Cd2Ni2SnSbO8 (P2/m); r²SCAN; total magnetic moment 0.00 μB/formula unit